DFT results

We ran r2SCAN+rVV10 with HSE06 band edges on Pm-3m FeCo(110) on Fd-3m Mg2GeO4(110) (remark: this method failed a lab check: a barrier's change between two metals on one substrate) and found that its electron barrier height is 2.16 eV and its hole barrier height is 3.09 eV.
We ran r2SCAN+rVV10 with HSE06 band edges on the trigonal ZrTe2 (0001)/orthorhombic Zn2SnO4 (011) [spinel (111)] interface, fit 2 (remark: this method failed a lab check: a barrier's change between two metals on one substrate) and found that its electron barrier height is 0.129 eV and its hole barrier height is 2.69 eV.
When Pd (111) on a HfO2 (−111) (baddeleyite structure) substrate is calculated with r2SCAN+rVV10 with HSE06 band edges, the electron barrier height is 2.63 eV.
When the cubic TmIn3 (100)/tetragonal MgF2 (100) interface is calculated with r2SCAN+rVV10 with HSE06 band edges (remark: this method failed a lab check: a barrier's change between two metals on one substrate; 4f levels left out), the electron barrier height is 1.74 eV and the hole barrier height is 7.90 eV.
We ran r2SCAN with HSE06 band edges on VCoSi on AlAs (001) (remark: this method failed its lab check) and found that its electron barrier height is 1.07 eV and its hole barrier height is 0.92 eV.
Measurements on Pd on CdSe find a Schottky barrier for electrons of 0.42 eV (n-type). When Pd on CdSe (0001) is calculated with r2SCAN with HSE06 band edges (remark: this method failed a lab check: a barrier's change between two contacts on one III–V crystal; this method failed a lab check: a barrier's change between two nitrides or other such compounds on Si or Ge), the electron barrier height is 0.08 eV and the hole barrier height is 1.33 eV.
We ran r2SCAN+rVV10 with HSE06 band edges on the monoclinic Nb2Se (100)/trigonal Se (10-10) interface (remark: this method failed a lab check: a barrier's change between two metals on one substrate) and found that its electron barrier height is 1.11 eV and its hole barrier height is 0.47 eV.
When amorphous Hf0.6Ga0.4O1.8 in contact with GaN is calculated with r2SCAN with hybrid band edges (remark: a learned potential made the glass; this method failed a lab check: barrier for electrons), the CBO (Hf0.6Ga0.4O1.8 relative to GaN) is 1.485 eV.